| crystal | space group | method | result | experimental value |
|---|---|---|---|---|
| tetragonal Bi₄Au₂O₉ (bismuth gold oxide) | P4̄2₁c | r2SCAN meta-GGA | shear modulus 28 GPa; Young's modulus 73 GPa | - |
| monoclinic La₂MgTiO₆ (lanthanum magnesium titanium oxide) | C2/m | r2SCAN meta-GGA | shear modulus 85.4 GPa; Young's modulus 218 GPa; Poisson ratio 0.28; density 6.09 g/cm³; hydrostatic bulk modulus 161 GPa; universal anisotropy index 0.25 | - |
| Gd3Ni6Sn2 | Im-3m | r2SCAN meta-GGA | shear modulus 43 GPa; Young's modulus 114 GPa | - |
| hilgardite-type Eu₂B₅O₉Br | - | r2SCAN meta-GGA | shear modulus 50.0 GPa; Young's modulus 123 GPa; Poisson ratio 0.23; density 4.55 g/cm³; hydrostatic bulk modulus 75.0 GPa; universal anisotropy index 1.0 | density 4.53 g/cm³ (single crystal, measured density) |